## A-Gd₂O₃
PBEsol results
volume of the unit cell (5 atoms): 69.37 Å³